Crystal, Functional, Interface energy per unit area [J/m²]
ZrSi2 deposited on BP(001), DFT-r2SCAN, 0.79
TiCr2 on c-BN(001), DFT-r2SCAN, 3.34
ZrSi2 deposited on AlAs(110), DFT-r2SCAN, 0.90
Cr3Ga on Si(111), DFT-r2SCAN, 0.67
"V5Si3 deposited on Si(110), with Se segregation", DFT-r2SCAN, 1.37
ScIr deposited on InAlAs2(110), DFT-r2SCAN, 0.50
PtSn4 deposited on Ge(110), DFT-r2SCAN, 0.62
RhTe2 deposited on SiGe(001), DFT-r2SCAN, 0.63
MoIr3 deposited on Si(110), DFT-r2SCAN, 0.60
Zr2Rh deposited on InAlP2(110), DFT-r2SCAN, -0.16
TiS on AlGaN2(0001), DFT-r2SCAN, -0.08
Zr2Si deposited on 6H-SiC(000-1), DFT-r2SCAN, 1.47
CoSi2 on GaSb(110), DFT-r2SCAN, 1.36
ScCo deposited on BP(001), DFT-r2SCAN, 0.52
SrVO3 deposited on Cd2SeTe(001), DFT-r2SCAN, 0.05
"Lu5Si3 deposited on Si(001), with In segregation", DFT-r2SCAN, 0.86
Sn4As3 deposited on GaN(0001), DFT-r2SCAN, 1.63
Pd2Ge deposited on Ge(111), DFT-r2SCAN, 0.76
TaC deposited on GaSb(110), DFT-r2SCAN, 1.44
TiSi2 deposited on ZnTe(110), DFT-r2SCAN, 1.39
Zr3Cu4Si2 deposited on GaN(0001), DFT-r2SCAN, -0.42
ScNiGa2 deposited on 6H-SiC(000-1), DFT-r2SCAN, 1.70
"TaSi2 on Si(110), with segregated Mg", DFT-r2SCAN, 1.50
Au3Cu deposited on ZnO(0001), DFT-r2SCAN, 0.95
LaGa2 deposited on O-terminated diamond(111), DFT-r2SCAN, -4.85
Hf5Sn3 deposited on Si(111), DFT-r2SCAN, 0.33
LaSi on Ga2AsSb(110), DFT-r2SCAN, -0.621
"VSi2 deposited on Si(001), with W segregation", DFT-r2SCAN, 1.50
Mg3La deposited on BP(001), DFT-r2SCAN, -0.04
Ti on InAlP2(001), DFT-r2SCAN, -1.53
PdIn on AlGaN2(0001), DFT-r2SCAN, 1.55
α-FeSi2 deposited on Ga2AsP(110), DFT-r2SCAN, 1.81